| Formula | Space group | Theory | Result |
|---|---|---|---|
| AuAsP2O7 | No. 5 | SevenNet-l3i5+D3(BJ) (machine-learned potential) | unit-cell volume 290.9 Å³; number of formula units Z 2 |
| CdHg4S3Te2 | R3m | r2SCAN | unit-cell volume (hexagonal axes) 887.4 Å³; number of atoms in the cell 30; volume per atom 29.58 Å³ |
| Be4N2S | Fd-3m | r2SCAN+rVV10 | unit-cell volume (56 atoms) 477.1 Å³; volume per atom 8.520 Å³ |
| TiSi2O6 | No. 5 | MACE-MPA-0 (machine-learned potential) | unit-cell volume 274.1 Å³; number of atoms in the cell 18; volume per atom 15.23 Å³ |
| Rb2K2BaAs2 | Pnma | r2SCAN+rVV10 | unit-cell volume 1159 Å³; number of atoms in the cell 28 |
| RuFe3Cr4N2 | No. 139 | MACE-MPA-0 (machine-learned potential) | unit-cell volume (20 atoms) 210.7 Å³ |
| CrVMnO4 | No. 15 | PBE+U | unit-cell volume 322.6 Å³; number of atoms in the cell 28 |
| Al8Ti | No. 139 | PBEsol | unit-cell volume 289.1 Å³; number of formula units Z 2 |
| palladium ditelluride | No. 58 | r2SCAN | unit-cell volume 155.4 Å³; number of atoms in the cell 6 |
| Bi3SbSe2Te4 | Cm | PBEsol | unit-cell volume 628.2 Å³; number of atoms in the cell 20 |
| Al3Mn4Zr2C3 | No. 15 | r2SCAN | unit-cell volume (Z = 4) 609.1 Å³ |
| primitive tetragonal Rh4YB4 | - | r2SCAN | unit-cell volume 209.0 Å³; number of formula units Z 2 |
| B2 CuTi | - | PET-OMat-S (machine-learned potential) | unit-cell volume 29.10 Å³; number of formula units Z 1; volume per atom 14.55 Å³ |
| cubic perovskite lanthanum gallate | - | BLYP | unit-cell volume 62.26 Å³; number of formula units Z 1; volume per atom 12.45 Å³ |
| MnCr5V6 | No. 71 | r2SCAN | unit-cell volume 305.0 Å³; number of atoms in the cell 24 |
| sodium nitrate | No. 176 | r2SCAN | unit-cell volume (Z = 2) 129.4 Å³ |